Computed values

SrZn2F6 (space group #12) by DFT-r2SCAN -> atomic volume 14.7 Å3/atom
5H-CaAlSi by DFT-r2SCAN -> spectral reflectance R(λ) at 450 nm 42 %, spectral reflectance R(λ) at 550 nm 41 %, spectral reflectance R(λ) at 633 nm 39 %, spectral reflectance R(λ) at 650 nm 40 %
TlBiGeS4 (space group #14) by r2SCAN+rVV10 -> average Bader charge of Tl 0.69 e, average Bader charge of Bi 1.41 e, average Bader charge of Ge 1.40 e, average Bader charge of S -0.87 e
CaZrPt2 (space group P4/mmm) by DFT-r2SCAN -> N_3d(EF) of Ca in states/(eV·Ca atom) 0.38, N_4d(EF) of Zr in states/(eV·Zr atom) 0.83, N_5d(EF) of Pt in states/(eV·Pt atom) 0.22